First-principles data

| formula | space group | theory | n-type doping limit below the conduction band minimum [eV] | p-type doping limit relative to the valence band maximum [eV] |
|---|---|---|---|---|
| Cu2GaAlSe4 | I-4 | the study of doping limits (r2SCAN, against HSE06's band edges) | 0.75 | -0.28 |